First-principles data

1T-TaS2 (space group P-3m1, No. 164), iodine substitutional on sulfur, dopant: I, 12.5% / rVV10 / density of states N(E) averaged over approximately E_F ± 0.4 eV 0.538 states/eV per atom
ZrVTe4, neutral Zr vacancy in a sheet, 36-atom cell / PBEsol / density of states N(E) averaged over approximately E_F ± 0.4 eV 0.663 states/eV per atom / DOS spin polarization near E_F 30.76 % / cell spin magnetic moment 6.71 μ_B / maximum site-projected spin moment 1.375 μ_B
Al2Pd5Np (space group I4/mmm, No. 139) / HSE06 (remark: not the ground state) / density of states N(E) averaged over approximately E_F ± 0.4 eV 0.371 states/eV per atom / DOS spin polarization near E_F 48.91 % / maximum site-projected spin moment 3.201 μ_B
AuZr4Hf (space group P4/mmm, No. 123) / SOGGA / density of states N(E) averaged over approximately E_F ± 0.4 eV 1.065 states/eV per atom
SnAuPd5Cu (space group Amm2, No. 38) / r²SCAN / density of states N(E) averaged over approximately E_F ± 0.4 eV 0.426 states/eV per atom / mixing enthalpy with respect to P-6m2 Cu6AuSn and P-6m2 Pd6AuSn -47.20 meV atom⁻¹
Zr3Hf3C (space group P1, No. 1) / PBEsol / density of states N(E) averaged over approximately E_F ± 0.4 eV 0.926 states/eV per atom / VRH shear modulus G 59.77 GPa / aggregate Young's modulus Y (VRH) 153.1 GPa / max. Γ phonon freq. (computed cell) 570.2 cm^-1 / mixing enthalpy with respect to P-31m Hf6C and P-31m Zr6C 0.900 meV atom⁻¹ / Poisson's ratio (Voigt–Reuss–Hill average) 0.281
Cd6SSeTe4 (space group P3m1, No. 156) / LDA / density of states N(E) averaged over approximately E_F ± 0.4 eV 0.355 states/eV per atom
AlWNbTa (space group P4/mmm, No. 123), m/n superlattice, m = 4, n = 4 / MS-B86bl (remark: doubtful: the k-mesh, or the interpolation on it, may be too coarse) / density of states N(E) averaged over approximately E_F ± 0.4 eV 0.672 states/eV per atom